DFT results

With MS-PBEl, we obtain for CuIrLa [Imma] a density of states N(E) averaged over approximately EF ± 0.2 eV of 0.462 states/eV per atom. With DFT-r2SCAN, we obtain for EuB8O11(OH)4 [P21] a 5d orbital population per Eu atom (occupied states) of 0.6, a Eu 5d-band center vs. VBM (occupied states) of -7.48 eV, a 4f orbital population per Eu atom (occupied states) of 7.0, a Eu 4f-band center vs. VBM (occupied states) of -0.09 eV, a 1s orbital population per H atom (occupied states) of 0.2 and a H 1s-band center vs. VBM (occupied states) of -10.46 eV. With r²SCAN+U, we obtain for GeVF4 [Pmn21] a crystal density of 4.00 g/cm³. With r²SCAN+rVV10, we obtain for Tl5Se2I(112) surface [I4/mcm] (outermost layer a half-occupied layer of Tl, subsurface Tl) a mean in-plane tensile surface stress of 0.3 N/m. With DFT-r2SCAN, we obtain for AlZnAu2Cu [P21/m] a formation energy of -0.24 eV atom⁻¹. Calculations on AgGaSe2 (silver selenogallate) [Ibam] with sX-LDA yield an electron band mass of 0.35 m_0. With r²SCAN with HSE06 band edges, we obtain for iodine replacing selenium in RhPSe [P213] (in the growth that favours it most) (remark: further charges may be stable) a defect formation energy with EF halfway between the VBM and CBM of 2.48 eV. With GW (G0W0 from PBE), we obtain for marcasite FeS2 [Pnnm] a calculated minimum vertical band gap of 1.322 eV. Calculations on Tm4Ba3O9 [R32] with DFT-r2SCAN yield a shear modulus of elasticity of 58.2 GPa, a Young's modulus of 150 GPa, a Poisson ratio (ν) of 0.29, a crystal density of 7.85 g/cm³, an inverse volume compressibility of 118 GPa and a Ranganathan–Ostoja-Starzewski anisotropy index of 0.35. With DFT-r2SCAN, we obtain for Na2HTeSO5F3 [P21/c] an effective electron mass in the b direction of 1.1 m_0 and an effective electron mass in the c direction of 2.6 m_0. With DFT-r2SCAN, we obtain for CdPtF6 [R-3] (at 300 K) a cubic anharmonic force as a percentage of the harmonic force at classical thermal displacements of 18, a four-phonon percentage of the total scattering rate of heat-carrying phonons of 20 and a coherences' conductivity κC as a percentage of total lattice thermal conductivity of 10. Calculations on Tl3AsS3 [R3m] with Boltzmann equation in r²SCAN+rVV10 yield an average frequency-normalised phonon linewidth at 300 K (Boltzmann transport, r2SCAN) of 9.11 %. With r²SCAN shifted to the HSE06 gap, we obtain for RuMnTiSb [F-43m] a static refractive index n(0) of 4.39, a high-frequency dielectric constant of 19.3, a n(589 nm) of 5.45, a direct absorption onset at α = 1 μm⁻¹ of 1.98 eV, a calculated absorption threshold measured from the band-gap energy of 0.81 eV and a direct absorption onset at α = 10 μm⁻¹ of 2.42 eV. Calculations on NiPd2Pt2Fe4(100) surface [C2/m] (10.7 Å film) with DFT-PBEsol yield a density of states N(E) averaged over approximately EF ± 0.2 eV of 0.842 states/eV per atom, a spin polarization near the Fermi level of -59.42 % and a highest spin moment of any atom of 3.044 μB. With HSE06 + spin-orbit coupling, we obtain for mobile electrons in CaZnAsO4F [C2/c] a S at carrier concentration 1e+18 cm⁻³ and T = 600 K of -472 μV/K, a S at carrier concentration 1e+19 cm⁻³ and T = 600 K of -277 μV/K and a S at carrier concentration 1e+20 cm⁻³ and T = 600 K of -108 μV/K. Calculations on RhNiZr2 [Amm2] with DFT-r2SCAN (remark: metallic, and in good metals electrons carry most of the heat) yield a K/G of 4.38, a longitudinal elastic wave velocity (vl) of 5.01 km s⁻¹, a sound velocity vT (shear mode) of 2.09 km s⁻¹, an average acoustic velocity of 2.37 km s⁻¹, a θD of 272 K and a minimum phonon thermal conductivity of 0.76 W/(m·K).